Computed values

Calculations on rhombohedral Rb3Au3Sb2 (R-3m) with r2SCAN + SOC (remark: The undoped crystal's own electrons and holes change the coefficient by 10 μV/K or more up to 10¹⁸ per cm³ at 900 K, and the second set's often at heavier doping and lower temperature too. Those values hang on the gap, and on giving electrons and holes the same relaxation time. r2SCAN usually makes a gap too narrow. HSE06 gives these bands a gap of 1.46 eV) yield a undoped Seebeck coefficient (900 K) of -317 μV/K.

With r²SCAN, we obtain for hexagonal LaIr3Pd2 (P6/mmm) a permittivity at 633 nm (ε1) of -10 and a permittivity at 633 nm (ε2) of 26.

With r2SCAN shifted to the HSE06 gap, we obtain for monoclinic Cd2ScNbO6 (P2_1/c) an onset of direct absorption at 1 per μm of 4.57 eV, a calculated onset above band gap of 0.31 eV, an onset of direct absorption at 10 per μm of 4.77 eV, a direct absorption at 589 nm of 0.00 per μm and an efficiency of an ideal solar cell 0.5 μm thick by direct absorption of 0.0 %.

With r2SCAN+rVV10, we obtain for Cmcm LaRh (001) on top of Fm-3m SrO (100), coincidence cell 2 (remark: this method failed a lab check: work of separation) a work of separation of 1.03 J/m².